First-principles data

## Mg1 Sb2 Te4 (R3̄m), at a temperature of 300 K
r2SCAN+rVV10 results
median speed of the phonons responsible for heat conduction along the hardest heat-flow direction: 0.83 km/s
median τph (heat carriers, lowest-κ direction): 32 ps

## Ba1 O21 V8 (P1̄), K on the Ba site (K_Ba), in the growth regime where the defect forms most readily
r2SCAN with HSE06 band edges results
ΔEf(q = +1) with the Fermi energy at the VBM: 1.58 eV
ΔEf(q = -1) with the Fermi energy at the VBM: 2.73 eV

## Fe3 N2 (I4/mmm), ferromagnetically ordered
PBEsol results
magnetic moment per atom: 1.13 Bohr magnetons per atom

## Y4ZrCu (P4/mmm)
SevenNet-l3i5 (machine-learned potential) results
lowest zone-centre optic mode frequency (negative when imaginary): 45.39 cm⁻¹

## ZnWO₄(110) with a Rb₂TeCl₆(110) overlayer
r2SCAN+rVV10 with HSE06 band edges results
valence band offset of Rb₂TeCl₆ with respect to ZnWO₄: 1.24 eV
conduction band offset of Rb₂TeCl₆ with respect to ZnWO₄: -0.0308 eV

## Li4NBr (R-3m)
r2SCAN results
average volume per atom: 13.5 A^3/atom

## boron nitride (F4̄3m), Be–C defect pair (Be_B–C_N)
HSE06 results
pair binding energy (positive = bound) for p-type limit, EF = Ev: 1.54 eV
pair binding energy (positive = bound) for EF = Ev + Eg/2: -1.49 eV
pair binding energy (positive = bound) for n-type limit, EF = Ec: -1.86 eV
pair binding energy (positive = bound) for neutral pair from neutral constituents: 1.85 eV

## SbP2O7 (P21)
r2SCAN results
antimony electric field gradient (Vzz): 3.15 ×10²¹ V/m²
ηQ(Sb): 0.77
magnitude of CQ(Sb): 41.4 MHz
highest NQR transition frequency for Sb: 11.4 MHz

## In1 Pd3 Zr2 (P3̄m1)
r2SCAN results
plasma frequency ωp: 2.46 eV
rms band velocity at the Fermi level: 2.71 ×10⁵ m/s
resistivity–mean free path product (ρλ): 24.0 ×10⁻¹⁶ Ω m²
smallest principal plasma frequency: 2.43 eV
ħω_p (max): 2.47 eV
ρλ product along the best axis: 23.8 ×10⁻¹⁶ Ω m²

## As3 Ca1 Fe4 (Pnma)
r2SCAN results
real relative permittivity (n² − k²) at 633 nm: 0.44
dielectric loss factor ε″ at 633 nm wavelength: 15

## Se2S (C2)
r2SCAN+rVV10 and r2SCAN results
remark: signs depend on the cell's orientation
piezo coefficient d14: 43.4 pC/N
piezo coefficient d16: -140 pC/N
piezo coefficient d21: -49.8 pC/N
piezo coefficient d22: 31.3 pC/N
piezo coefficient d23: 3.0 pC/N
piezo coefficient d25: -36.3 pC/N

## Ga1 Pt1 Y2 (P4/mmm)
r2SCAN results
absorptive part of the interband relative permittivity at 3 eV: 9.7
absorptive part of the interband relative permittivity at 5 eV: 8.4

## H1 Li1 O3 P1 Tl1 (C2), conduction electrons
r2SCAN with spin–orbit coupling results
peak relaxation-time-normalized power factor at room temperature: 11 ×10¹⁰ W/(m K² s)
peak relaxation-time-normalized power factor at 600 K: 19 ×10¹⁰ W/(m K² s)
peak relaxation-time-normalized power factor at 900 K: 20 ×10¹⁰ W/(m K² s)

## Be4TeO7 (F-43m)
GW (G₀W₀@HSE06) results
theoretical minimum direct energy gap: 5.169 eV

## gallium(III) fluoride (Cmcm), mobile holes (h⁺)
r2SCAN with spin–orbit coupling results
remark: The holes are so heavy that they may hop rather than move in bands, which the calculation assumes
Seebeck coefficient (1e+18 cm⁻³ doping, 300 K): 766 uV/K
Seebeck coefficient (1e+19 cm⁻³ doping, 300 K): 568 uV/K
Seebeck coefficient (1e+20 cm⁻³ doping, 300 K): 370 uV/K
Seebeck coefficient (1e+21 cm⁻³ doping, 300 K): 177 uV/K

## P1 Se1 Th1 (P4/nmm)
r2SCAN results
G: 44.3 GPa
E-modulus: 115 GPa
Poisson's ratio ν: 0.30
mass density: 8.07 g/cm3
incompressibility K: 94.0 GPa
elastic anisotropy index Aᵁ: 0.08

## Ca1 Hf15 O31 (P1)
r2SCAN results
avg. Bader vol. (Ca): 11.9 Å³
avg. Bader vol. (Hf): 9.9 Å³
avg. Bader vol. (O): 12.2 Å³

## orthorhombic potassium magnesium trichloride
r2SCAN results
compression modulus: 35 GPa

## P-3m1 ThCu2P2(0001) on P-3m1 SnSe2(0001)
r2SCAN+rVV10 results
work of separation (WoS): 0.978 J/m^2
minimum atom–atom distance between film and substrate: 2.44 Å
interface dipole: -0.964 eV

## LTO La₂NiO₄, La(3d) photoemission peak, reference: fcc lanthanum, in space group 225
r2SCAN results
initial-state CLS: -1.55 eV

## C10H6As4S4 (Fmmm)
LDA results
theoretical minimum direct energy gap: 0.253 eV

## Mo1 N3 Y1 (Pna2₁)
r2SCAN results
compression modulus: 168 GPa

## Ge2 Ir1 Sc2 (P4/mbm)
r2SCAN results
scandium electric field gradient (Vzz): 1.14 ×10²¹ V/m²
ηQ(Sc): 0.93
magnitude of CQ(Sc): 6.06 MHz
highest NQR transition frequency for Sc: 1.18 MHz
germanium electric field gradient (Vzz): 7.78 ×10²¹ V/m²
ηQ(Ge): 0.51

## ordered Hg₀.₅Cd₀.₅S (Pna2₁), Co on the Cd site (Co_Cd), in the growth regime where the defect forms most readily
r2SCAN+rVV10 with HSE06 band edges results
ΔEf(q = +3) with the Fermi energy at the VBM: 0.69 eV
ΔEf(q = +2) with the Fermi energy at the VBM: 0.28 eV
ΔEf(q = +1) with the Fermi energy at the VBM: 0.12 eV
ΔEf(q = 0) with the Fermi energy at the VBM: 0.25 eV
ΔEf(q = -1) with the Fermi energy at the VBM: 2.22 eV